DFT results

2L-CuC2NH2Br by r2SCAN+rVV10 (remark: this method failed a lab check: normal stiffness) -> normal traction–separation stiffness 47.4 GPa/nm
In3Zr4Sc2 (space group C2/m, #12) by r2SCAN meta-GGA -> G 31.7 GPa, tensile modulus 84.6 GPa, transverse contraction ratio 0.33, D_calc 6.49 g/cm^3, inverse volume compressibility 83.9 GPa, universal anisotropy index A^U 8.5